Simulation summary

According to DFT-PBEsol, TaO (space group Pm-3m) has a conventional cell volume (6 atoms) of 73.62 Å³.

According to DFT-r2SCAN, SnWO4 (space group Cc) has a conventional cell volume of 384.7 Å³ and a number of formula units Z of 4.

According to DFT (LDA), GeSi₅ (space group #44) has a conventional cell volume (12 atoms) of 244.4 Å³ and a volume per atom of 20.37 Å³.

According to DFT-PBE, Zn₄Li₄As₃P (space group #215) has a conventional cell volume of 206.5 Å³, a number of formula units Z of 1 and a volume per atom of 17.21 Å³.

According to r2SCAN+rVV10, I-phase MoCu₂S₄ has a conventional cell volume of 290.5 Å³ and a number of atoms in the cell of 14.

At the r2SCAN+rVV10 level, Nb3Ru6AlNi2 (space group Immm) shows a conventional cell volume (24 atoms) of 336.6 Å³.

According to DFT-PBE, Nd2Mn3Sn2Ge3 (space group Ibam) has a conventional cell volume (40 atoms) of 803.2 Å³.

At the GFN1-xTB (tight binding) level, Cu (space group Fm-3m) shows a conventional cell volume (4 atoms) of 55.88 Å³.